MgCdSi<sub>2</sub>As<sub>4</sub>(101) surface (I-4, no. 82), outermost layer a half layer of As, subsurface Cd, from the bulk band edges; DFT (r2SCAN); surface ionization potential: 5.0 eV
Mg<sub>2</sub>Pd<sub>2</sub>Ga (Immm, no. 71); G0W0@r²SCAN; hot-electron lifetime at 2 eV (G0W0): 7.3 fs; electron inelastic mean free path λ at 2 eV in the G0W0 approximation: 6.9 nm; electron inelastic mean free path λ at 5 eV in the G0W0 approximation: 2.3 nm; hot-hole lifetime at 2 eV (G0W0): 13.4 fs; G0W0 hole inelastic mean free path at 2 eV: 5.4 nm
triclinic C14H11EuN2O11 (P-1); r²SCAN+rVV10; spontaneous magnetization: 0.18 T
C14H14Cu2I2N4 (C2/c); r²SCAN+rVV10; H 1s electron count per atom (filled states): 0.7; occupied H 1s band center relative to the valence band maximum: -6.93 eV; I 5p electron count per atom (filled states): 5.6; occupied I 5p band center relative to the valence band maximum: -2.32 eV
NdPt<sub>2</sub>Ge<sub>2</sub> (P4/nmm, no. 129); DFT (r2SCAN); density: 11.9 g/cm3
WP4 (C2/c), As substituting for P (next to 2 P and 2 W), 1 in 24; hybrid DFT (HSE06) (remark: doubtful: it includes the strain energy of another functional's geometry); substitution energy: 0.6 eV
CuScW2O8 (C2/c); DFT (r2SCAN); cohesive energy E<sub>c</sub> including the spin-orbit interaction: 6.24 eV per atom
CaZn2Sb2 (P-3m1), La on Ca's site; r²SCAN+rVV10 with HSE06 band edges (remark: further charges may be stable); (+/0) level relative to the valence band maximum: 0.50 eV; (+/0) level's depth below the conduction band minimum: 0.01 eV
ordered Mg<sub>0.5</sub>Zn<sub>0.5</sub>O (R-3m, no. 166), F substituting for O (F<sub>O</sub>); r²SCAN with HSE06 band edges; (+/0) level's depth below the conduction band minimum: 0.02 eV
BaPdCl<sub>4</sub> (Pbcn, no. 60); r²SCAN+rVV10; Bader partial charge averaged over Ba sites: 1.64 e; Bader partial charge averaged over Pd sites: 0.68 e; Bader partial charge averaged over Cl sites: -0.58 e
C21H14NOP (P21); r²SCAN+rVV10; formation energy per atom: 0.0 eV per atom
Ti<sub>3</sub>Ta<sub>2</sub>NbRu<sub>6</sub> (P4mm, no. 99), neutral Ta vacancy (V<sub>Ta</sub>) (next to 8 Ru, 4 Ta and 2 Ti), relative to the pure elements, supercell of 24 atoms; LAK (remark: doubtful: it includes the strain energy of another functional's geometry); E<sub>f</sub>: 0.6 eV